Calculated properties

WC gives the BaCdAsF(1 0 0) surface in P4/nmm, no. 129 (6.6 Å thick film) a surface IP of 3.4 eV.
DFT-HSE06 gives the C7H7KO6S(1 0 0) surface in P-1, no. 2 (H2O2 termination above 2 H, from the bulk band edges) a surface IP of 7.4 eV.
DFT-PBEsol predicts that the Mg2Cd2Se3Te(11-20) surface in R3m, no. 160 (8.7 Å thick film) has a surface IP of 5.7 eV.
DFT-r2SCAN gives the (010) surface of La(CN2)F in Cmcm a surface IP of 6.1 eV.
r²SCAN+U gives the Mg3Fe2O7(1 0 0) surface in Cmc2_1, no. 36 (O termination above Fe, O and Mg, from the bulk band edges) a surface IP of 6.7 eV.
DFT-PBEsol predicts that the (001) surface of PbTe2 in Pnnm (9.5 Å film) has a surface IP of 4.4 eV.
DFT-HSE06 predicts that the HfSe2S(1 0 -1) surface in P2_1/m, no. 11 (S termination above 2 Se, from the bulk band edges) has a surface IP of 5.7 eV.
DFT-r2SCAN predicts that the CaCu3O4(1 1 1) surface in Pm-3n, no. 223 (Cu3O4 termination above Ca, from the bulk band edges) has a surface IP of 5.5 eV.
DFT-PBEsol predicts that the (111) surface of Rb2ReCl6 in Fm-3m (23.0 Å film) (remark: not the ground state) has a surface IP of 5.2 eV.
DFT (LDA) predicts that the InGa4As4Sb(0 1 0) surface in Cm, no. 8 (4.1 Å thick film) has a surface IP of 5.2 eV.
r²SCAN+U gives the SrCaMn2O6(1 1 0) surface in Pmc2_1, no. 26 (O termination above a half-occupied layer of Mn and O, from the bulk band edges) a surface IP of 6.1 eV.
MGGAC gives the Ca2AuO2Br(11-20) surface in R-3m, no. 166 (5.7 Å thick film) a surface IP of 4.5 eV.